First-principles data

hybrid DFT (HSE06) gives C$_{16}$H$_{13}$FN$_{2}$O$_{2}$ (space group No. 2) a calculated energy gap of 3.47 eV.
r2SCAN+U gives Ag$_{2}$Mn(BO$_{3}$)$_{2}$ (space group No. 148) a conduction-band effective mass of 6.70 m_e.
r2SCAN+rVV10 predicts that amorphous gallium-tellurium-selenium (14 at.% Ga, 22 at.% Te and 64 at.% Se) (remark: a learned potential made the glass; its conductivities tend to be high) has a Cahill-Pohl lower limit to the thermal conductivity at 300 K of 0.27 W/m-K, a high-temperature amorphous limit of thermal conductivity (Cahill–Pohl) of 0.28 W/m-K, a longitudinal wave velocity of 2.33 km s⁻¹ and a transverse elastic wave velocity of 1.27 km s⁻¹.
DFT (r2SCAN) gives the hydrogen–phosphorus complex (H$_{i}$–P$_{Si}$) in Si$_{2}$N$_{2}$O (space group No. 36) (remark: some electrons of P_Si–H_i(-4) may be the host's own; P_Si–H_i(-4) may not be converged; the host may rearrange around P_Si–H_i(-4)) a metastable (-3/-4) transition level above the valence band of 5.19 eV.
DFT (r2SCAN) predicts that amorphous Si-B-Zn-O (cation ratio Si:B:Zn = 56:32:12) (remark: a learned potential made the glass) has a DC dielectric constant of 4.48.
hybrid DFT (HSE06) gives LiBrO4·H2O (space group C2/c) an electronic dielectric constant of 2.44, an optical index n of 1.56, a birefringence Δn of 0.028, a below-gap reflectance of 0.048 and an electronic polarisability of 7.58 Å³ per formula unit.
DFT (r2SCAN) gives RbLi3Pa4O12 (space group Im-3) a Li–O nearest-neighbor distance of 2.17 Å, a Pa–O nearest-neighbor distance of 2.19 Å and a Rb–O nearest-neighbor distance of 2.94 Å.
DFT (r2SCAN) gives Ti$_{5}$NbMn$_{4}$ (space group No. 123) a rigidity modulus of 48 GPa.
DFT-PBEsol predicts that Li$_{2}$AcBS$_{4}$ (space group No. 121) has a ⟨ε$_{∞}$⟩ of 5.951, a directionally averaged long-wavelength refractive index of 2.439 and a birefringence n$_{∥}$ − n$_{⊥}$ relative to the optic axis of 0.051.
DFT (r2SCAN) predicts that Y3ScCSb2 (space group Immm) has an orbital-resolved DOS at E$_{F}$ for Y 4d (eV⁻¹ per Y atom) of 0.89, an orbital-resolved DOS at E$_{F}$ for Sc 3d (eV⁻¹ per Sc atom) of 0.83, an orbital-resolved DOS at E$_{F}$ for C 2p (eV⁻¹ per C atom) of 0.084, an orbital-resolved DOS at E$_{F}$ for Sb 5s (eV⁻¹ per Sb atom) of 0.006 and an orbital-resolved DOS at E$_{F}$ for Sb 5p (eV⁻¹ per Sb atom) of 0.079.
r2SCAN+U predicts that Ca$_{5}$Mn$_{4}$O$_{9}$ (space group No. 8) (at 300 K) has an upper cut-off frequency enclosing 50% of the integrated spectral thermal conductivity κ(ω) of 62 cm^-1 and an upper cut-off frequency enclosing 90% of the integrated spectral thermal conductivity κ(ω) of 238 cm^-1.
DFT (r2SCAN) predicts that Zr$_{5}$RhCu$_{4}$ (space group No. 123) has a rhodium electric field gradient (V$_{zz}$) of -3.60 ×10²¹ V/m² and an EFG asymmetry (Rh) of 0.00.
r2SCAN+rVV10 gives TeOF$_{2}$ (space group No. 4) an electron effective mass m$_{n}$* (density of states) of 2.1 m_e, an effective density of states in the conduction band at 300 K of 7.5e+19 cm^-3, an energy separation between the two lowest conduction bands of 0.22 eV, a hole mass of 2.7 m_e, a DOS effective mass m*$_{DOS}$ (holes) of 3.6 m_e and an effective density of states for holes at T = 300 K of 1.7e+20 cm^-3.
MACE-MPA-0 (machine-learned potential) gives Pt$_{5}$Rh$_{3}$ (space group No. 166) a single-crystal elastic constant C44 of 77.97 GPa, a Poisson's ratio ν$_{H}$ in the Hill approximation of 0.345, a v$_{L}$ (polycrystal) of 4.543 km s⁻¹, an aggregate shear-wave velocity V$_{S}$ of 2.211 km s⁻¹ and a Debye temperature from elastic constants of 299.3 K.
DFT (r2SCAN) predicts that Nb$_{2}$Se$_{9}$ (space group No. 15) has a r2SCAN E$_{g}$ w/o SOC of 0.84 eV.
DFT (r2SCAN) predicts that Mg4Ga15Al (space group P4/mmm) has a Ga–Al nearest-neighbor distance of 2.87 Å, a shortest Ga–Ga bond length of 2.87 Å and a Mg–Ga nearest-neighbor distance of 2.92 Å.
PET-OMat-S (machine-learned potential) gives ZrNbZn$_{6}$ (space group No. 123) a lowest zone-center optical phonon frequency (negative if imaginary) of 94.93 cm^-1.
r2SCAN+rVV10 gives cubic ZrRu(111) covered by face-centered cubic Th(111) a work of separation per unit area of 3.93 J m-2, a minimum interfacial distance of 2.60 Å and a work function difference (film minus the substrate) of -0.52 eV.
GW (G0W0@r2SCAN) predicts that Ru$_{2}$O$_{5}$ (space group No. 12) has a calculated energy gap of 0.74 eV.
DFT (r2SCAN) predicts that MgPtSi (space group No. 62) has a C11 of 195 GPa, a C12 of 58.0 GPa, a C13 of 85.7 GPa, a C22 of 218 GPa, a C23 of 139 GPa and a C33 of 243 GPa.
DFT (r2SCAN) gives Ca2YPd3 (space group Cmmm) an Y–Pd nearest-neighbor distance of 2.93 Å and a Ca–Pd nearest-neighbor distance of 3.01 Å.
r2SCAN+rVV10 gives KNH2 (space group P21/m) a rigidity modulus of 11.8 GPa, a Young's modulus of elasticity of 29.8 GPa, a Poisson's ratio ν of 0.26, a mass per unit volume of 1.80 g/cm3, a K of 20.9 GPa and a universal anisotropic index of 1.2. In experiments on it, the density is 1.62 g/cm³.
DFT (r2SCAN) predicts that SrAg$_{4}$ (space group No. 139) has a ΔE$_{f}$ of -0.13 eV/atom.
DFT (r2SCAN) gives TiRhIrGe (space group No. 119) a ħω_p of 2.58 eV, a r.m.s. Fermi speed of 4.59 ×10⁵ m/s, an interconnect figure of merit ρλ of 39.7 ×10⁻¹⁶ Ω m², a min. plasma freq. of 1.80 eV, a max. plasma freq. of 3.68 eV and a figure of merit ρλ along the optimal transport axis of 21.0 ×10⁻¹⁶ Ω m².